Mg₃Ga in Pm3̄m was studied in MS1, where its unit cell volume equals 82.43 Å³ and its number of formula units Z equals 1.